According to r2SCAN+rVV10 with HSE06 band edges, a Zn antisite on the Se site in Mg3ZnSe4 (P-43m) (in the growth that favours it most) (remark: further charges may be stable) has a formation energy with Fermi level at valence band top (charge +3) of -0.54 eV, a formation energy with Fermi level at valence band top (charge +2) of -0.32 eV, a formation energy with Fermi level at valence band top (charge +1) of 1.56 eV, a formation energy with Fermi level at valence band top (charge 0) of 3.63 eV, a formation energy with Fermi level at valence band top (charge -1) of 6.75 eV and a formation energy with Fermi level at valence band top (charge -2) of 10.59 eV.
According to r2SCAN, Zr2AuSb3 (P-4m2) has a states at Fermi level with spin-orbit coupling of 0.52 per eV per atom.
According to r2SCAN, Ag4InGa (C2/m) (remark: elastically unstable) has an elastic constant (C11) of 127 GPa, an elastic constant (C12) of 64.9 GPa, an elastic constant (C13) of 75.5 GPa, an elastic constant (C22) of 138 GPa, an elastic constant (C23) of 63.3 GPa and an elastic constant (C33) of 88.7 GPa.
At the r2SCAN+rVV10 level, NbSe5 (Cmcm) shows a density of 5.42 g/cm³, an energy above competing phases of 61 meV/atom, a cohesive energy of 3.86 eV/atom and a states at Fermi level of 0.24 per eV per atom.
According to MN15-L, Sr2HfNbSe6 (P4/mmm) has a density of states within about 0.2 eV of the Fermi level of 0.276 states/eV per atom.
At the PBEsol level, FrAg3S2 (P-3m1) shows an elastic constant C13 of 9.37 GPa, an elastic constant C33 of 10.06 GPa, an elastic constant C44 of 9.52 GPa, a Poisson's ratio (Hill average) of 0.257, a longitudinal speed of sound in a polycrystal of 2.047 km/s and a transverse speed of sound in a polycrystal of 1.170 km/s.
According to r2SCAN+U, SrMg2VF8 (Cmmm) has a formation energy of -3.7 eV/atom.
At the r2SCAN level, Sr3ZnPdO6 (R-3c) shows a mean Bader charge (Sr) of 1.60 e, a mean Bader charge (Zn) of 1.27 e, a mean Bader charge (Pd) of 1.38 e and a mean Bader charge (O) of -1.24 e.
In the lab, In2O3 (cubic, Ia-3) at ambient pressure shows a band gap of 2.8 eV (direct). At the LC-ωPBE+SOC level, In2O3 (indium sesquioxide) (P63/mmc) (at 4 GPa) shows a calculated smallest direct gap of 8.338 eV.
According to r2SCAN+rVV10 shifted to the HSE06 gap, Ca3Cu2Br8 (C2/m) has a refractive index at long wavelengths of 1.83, an electronic permittivity of 3.35, a refractive index at 589 nm of 1.87, a birefringence at long wavelengths of 0.039, a birefringence at 589 nm of 0.039 and a Abbe number of 30.
According to r2SCAN, TiTaRh2 (P4/mmm) has a states at Fermi level with spin-orbit coupling of 0.81 per eV per atom and a cohesive energy with spin-orbit coupling of 6.28 eV/atom.
According to r2SCAN, Rb2NaHoF6 (Fm-3m) (remark: 4f levels left out) has an energy above hull of 0.0 meV/atom and a density of 4.60 g/cm³.